DFT results

Within HSE06 + spin-orbit coupling, electrons in CaC2-III (C2/m) is found to have a thermoelectric power (TEP) at 900 K with doping of 1e+18 per cubic centimetre of -628 μV/K, a thermoelectric power (TEP) at 900 K with doping of 1e+19 per cubic centimetre of -431 μV/K, a thermoelectric power (TEP) at 900 K with doping of 1e+20 per cubic centimetre of -238 μV/K and a thermoelectric power (TEP) at 900 K with doping of 1e+21 per cubic centimetre of -84 μV/K.
Within r2SCAN+D3(BJ), LiLa2NbO6 (P21/c) (remark: doubtful) is found to have a reciprocal of the direction-averaged inverse hole effective mass of 2.402 mₑ.
Within r2SCAN meta-GGA, YAu2Al5 (Immm, orthorhombic) is found to have a N(EF) including spin-orbit coupling of 0.26 per eV per atom.
Within r2SCAN meta-GGA, Hg2PuF8 (C2, monoclinic) is found to have an effective density of states for holes at T = 300 K of 5.1e+20 cm⁻³, a valence-band separation Ev1 − Ev2 within the VBM spin channel of 0.04 eV and an energy separation between the spin-up and spin-down valence-band maxima of 0.83 eV.
LaRu2Si2 (I4/mmm) was studied in r2SCAN meta-GGA, where its ε2^inter(3 eV) equals 12 and its ε2^inter(5 eV) equals 10.
Zn2SnSe4 (I-4, tetragonal) was studied in r2SCAN meta-GGA, where its no equals 2.688 and its n (E ∥ c) equals 2.699.
Within r2SCAN meta-GGA, MgIn2TiO6 (R3, rhombohedral) is found to have a spontaneous electric polarisation (Ps) of 92.5 μC cm⁻², an upper-bound estimate of the polarization reversal barrier Eb of 79.3 meV/atom, a polar double-well depth (upper bound) of 56.6 meV/atom, an upper limit on the intrinsic ferroelectric switching field Esw of 43.3 MV/cm and a nonpolar reference energy per atom above the polar state of 56.6 meV/atom.
Al2GeS (I-42d, tetragonal) (at p = 6 GPa) was studied in B1WC, where its calculated band-gap energy equals 1.71 eV.
Hg2PBrCl (C2/m, monoclinic) was studied in r2SCAN+rVV10, where its energy above the ground-state hull equals 0.0 meV/atom, its cohesive energy of the solid equals 2.08 eV/atom, its volumetric mass density equals 7.42 g/cm^3 and its formation energy per atom including spin-orbit coupling equals -0.519 eV/atom.
Within MACE-MPA-0 (machine-learned potential), BaAl2S4 (I422, tetragonal) is found to have a bulk modulus K of 34 GPa.
Within r2SCAN+DMFT at 600 K with a fixed double counting, ThCr2Si2-type KNi2Se2 (double counting: fixed, kelvin: 600) is found to have a magnetic-ion share of the DMFT DOS at the gap edge where that share is smaller (0 if gapless or if a wide band sets the gap) of 0.00 %.
Within r2SCAN meta-GGA, a MnIr3Ga2(10-13) slab (P-3m1, trigonal) is found to have a work function φ of 4.85 eV.
Within r2SCAN+rVV10, Y8GeTe4Se3 (R-3m) is found to have a reflectivity at 450 nm of 25 %, a reflectivity at 550 nm of 27 %, a reflectivity at 633 nm of 30 % and a reflectivity at 650 nm of 31 %.
A Ni atom occupying an Au lattice site (Ni_Au) in Mg4La2PdAu (Amm2, orthorhombic) (1/4 substitution) was studied in OFR2 (remark: doubtful: it includes the strain energy of another functional's geometry), where its substitution energy E_sub equals 1.12 eV.
Ag2GeTeO6 (R3) was studied in r2SCAN meta-GGA (remark: signs depend on the cell's orientation), where its d33 (SHG) equals -7.32 pm/V, its d31 (SHG) equals -1.22 pm/V, its d22 (SHG) equals -0.65 pm/V and its d11 (SHG) equals 0.14 pm/V.
Zn3Ga2Sn (C2/m, monoclinic) was studied in r2SCAN meta-GGA, where its Zn 3d projected DOS at the Fermi level (states/eV per Zn atom) equals 0.010, its Ga 4s projected DOS at the Fermi level (states/eV per Ga atom) equals 0.095, its Ga 4p projected DOS at the Fermi level (states/eV per Ga atom) equals 0.36, its Sn 5s projected DOS at the Fermi level (states/eV per Sn atom) equals 0.087 and its Sn 5p projected DOS at the Fermi level (states/eV per Sn atom) equals 0.45.